Calculated properties

compound, space group, theory, result
tetragonal PbBiAlTiO6, "P42/m, tetragonal", PBEsol, unit-cell volume 542.4 Å³; number of formula units Z 4; volume per atom 13.56 Å³
monoclinic SnIn2Te4, "C2/m, monoclinic", rev-vdW-DF2, unit-cell volume (14 atoms) 442.1 Å³